DFT (r2SCAN) gives CaP2Si (I-42d) a density of 2.49 g/cm³.

r2SCAN+rVV10 predicts that Zr–Hf–O–N glass (28 at.% Zr, 10.4 at.% Hf, 31.4 at.% O and 30.2 at.% N) (remark: a learned potential made the glass; this method failed its lab check; its conductivities tend to be low) has a Allen-Feldman thermal conductivity (600 K) of 1.06 W/(m K).

r2SCAN + spin-orbit coupling gives free holes in ordered HfSe0.5S1.5 (P-3m1) (remark: The undoped crystal's own electrons and holes change the coefficient by 10 μV/K or more up to 10¹⁸ per cm³ at 900 K, and the second set's often at heavier doping and lower temperature too. Those values hang on the gap, and on giving electrons and holes the same relaxation time. r2SCAN usually makes a gap too narrow. HSE06 gives these bands a gap of 1.44 eV) a highest power factor over relaxation time (300 K) of 14 ×10¹⁰ W/(m K² s), a highest power factor over relaxation time (600 K) of 32 ×10¹⁰ W/(m K² s) and a highest power factor over relaxation time (900 K) of 49 ×10¹⁰ W/(m K² s).

SevenNet-0 (machine-learned potential) gives FePtNi10 (C2/m) a lowest optical phonon at the zone centre (negative if imaginary) of 91.21 cm⁻¹.

DFT (r2SCAN) gives Mn2NSi (P63/mmc) a volume of 11.3 Å³ per atom.

DFT (r2SCAN) predicts that ScFeAl4 (Pmma) has a states at the Fermi level of 0.37 per eV per atom.

r2SCAN shifted to the HSE06 gap gives ZnMnSeS (R3m) a refractive index at long wavelengths of 2.38, an electronic permittivity of 5.66, a refractive index at 589 nm of 2.52, a birefringence at long wavelengths of 0.052, a birefringence at 589 nm of 0.070 and a Abbe number of 12.

hybrid DFT (HSE06) predicts that C13H14Cl2SiZr (P-1) has a calculated least direct gap of 3.71 eV and a calculated band gap with spin-orbit coupling of 3.70 eV.